First-principles data

formula  symmetry  functional  result
CeHf₃O₈  P1̄, No. 2  r2SCAN  rms atomic displacement of cerium per Cartesian direction at 0 K 0.030 angstrom; rms atomic displacement of hafnium per Cartesian direction at 0 K 0.028 angstrom; rms atomic displacement of oxygen per Cartesian direction at 0 K 0.055 angstrom
InMoO₄  C2/c, No. 15  r²SCAN+U  rms atomic displacement of indium per Cartesian direction at 0 K 0.035 angstrom; rms atomic displacement of molybdenum per Cartesian direction at 0 K 0.032 angstrom; rms atomic displacement of oxygen per Cartesian direction at 0 K 0.056 angstrom
CsSmCdTe₃  Cmcm, No. 63  r²SCAN+rVV10  rms atomic displacement of cesium per Cartesian direction at 0 K 0.052 angstrom; rms atomic displacement of samarium per Cartesian direction at 0 K 0.040 angstrom; rms atomic displacement of cadmium per Cartesian direction at 0 K 0.046 angstrom; rms atomic displacement of tellurium per Cartesian direction at 0 K 0.042 angstrom
CaMoO₃  P2₁/c, No. 14  r²SCAN+U  rms atomic displacement of calcium per Cartesian direction at 0 K 0.048 angstrom; rms atomic displacement of molybdenum per Cartesian direction at 0 K 0.030 angstrom; rms atomic displacement of oxygen per Cartesian direction at 0 K 0.057 angstrom
TiGeTe6  C2/m  r²SCAN+rVV10  rms atomic displacement of titanium per Cartesian direction at 0 K 0.044 angstrom; rms atomic displacement of germanium per Cartesian direction at 0 K 0.045 angstrom; rms atomic displacement of tellurium per Cartesian direction at 0 K 0.042 angstrom
Ba₂Se₃  Cmc2₁, No. 36  r²SCAN+rVV10  rms atomic displacement of barium per Cartesian direction at 0 K 0.045 angstrom; rms atomic displacement of selenium per Cartesian direction at 0 K 0.051 angstrom
Sr6CdHf(BO3)6  R-3  r2SCAN  rms atomic displacement of strontium per Cartesian direction at 0 K 0.042 angstrom; rms atomic displacement of cadmium per Cartesian direction at 0 K 0.038 angstrom; rms atomic displacement of hafnium per Cartesian direction at 0 K 0.029 angstrom; rms atomic displacement of boron per Cartesian direction at 0 K 0.053 angstrom; rms atomic displacement of oxygen per Cartesian direction at 0 K 0.060 angstrom
Ca₂PtGe₃  P6/mmm, No. 191  r2SCAN  rms atomic displacement of calcium per Cartesian direction at 0 K 0.054 angstrom; rms atomic displacement of platinum per Cartesian direction at 0 K 0.033 angstrom; rms atomic displacement of germanium per Cartesian direction at 0 K 0.043 angstrom